Simulation summary

Calculations on TlPrP₂S₇ (P2₁/c) with r²SCAN+rVV10 (remark: 4f levels left out) yield an energy above hull of 0.0 meV/atom, a density of 3.90 g/cm³ and a formation energy with spin-orbit coupling of -0.885 eV/atom.